monoclinic Mg₁₀Mn₃O₁₆ in C2/m, no. 12 by r2SCAN+U → total spin moment 0.00 μB/formula unit
Y3ZnN in Cmcm by r²SCAN → magnetic moment per formula unit 0.92 μB
orthorhombic CuFeNbO₆ in Pmmm, no. 47 by r2SCAN+U → M_tot 0.00 μB per formula unit
orthorhombic Cr₃RhIr₂ in Imma, no. 74 by r²SCAN → M_tot 0.00 μB per formula unit
cubic NaBiF₆ in Fm3̄m, no. 225 by r²SCAN → magnetic moment 0.00 μB/formula unit
CsAgMg2Te3 in P42/mmc by r2SCAN+rVV10 → total magnetization per formula unit 0.00 Bohr magnetons
monoclinic Sc₂AlN₃ in C2/m, no. 12 by r²SCAN → magnetic moment 0.00 μB/formula unit
cubic CrRh₃ in Pm3̄m, no. 221 by GGA-PBE (remark: other calculations of this phase find no net moment) → magnetic moment 1.24 μB per formula unit
tetragonal NbPd₉Cd₂ in P4/mmm, no. 123 by r²SCAN → net magnetic moment 0.00 μB/formula unit
rhombohedral TiV₂Co₉ in R3m, no. 160 by GGA-PBE → magnetic moment 0.00 μB per formula unit
Ti3V2MoB12 in P6/mmm by r²SCAN → total spin moment 0.00 μB/formula unit
orthorhombic Ti₃Sn₇O₂₀ in Cmmm, no. 65 by r²SCAN → M_tot 0.00 μB per formula unit
orthorhombic BaZn₂O₃ in Cmc2₁, no. 36 by GGA-PBEsol → magnetic moment 0.00 μB/formula unit
orthorhombic Ti₅N₆ in Cmcm, no. 63 by r²SCAN → total magnetic moment per formula unit 0.00 μB
orthorhombic Ca₅MgB₂N₆ in Cmmm, no. 65 by r²SCAN → M_tot 0.00 μB per formula unit
cubic HfMn in Pm3̄m, no. 221 by r²SCAN → net moment 2.4 μB/formula unit